With r2SCAN, we obtain for Ca6Cu2Al (Immm, No. 71) a partial DOS of Ca 3d states at E_F per eV and Ca atom of 0.56, a partial DOS of Cu 3d states at E_F per eV and Cu atom of 0.053 and a partial DOS of Al 3p states at E_F per eV and Al atom of 0.93.